First-principles data

* τ-boride Al₃Co₂₀B₆: r2SCAN meta-GGA zero point swelling 0.83 % of volume, volume at 300 K 9.84 Å³/atom, density at 300 K 7.71 g/cm³, static bulk modulus 224 GPa, bulk modulus at 0 K 218 GPa, bulk modulus at 300 K 212 GPa
* Co₃Mo₃C (Fd3̄m, cubic): r2SCAN meta-GGA zero point swelling 0.45 % of volume, volume at 300 K 12.18 Å³/atom, density at 300 K 9.28 g/cm³, static bulk modulus 250 GPa, bulk modulus at 0 K 246 GPa, bulk modulus at 300 K 241 GPa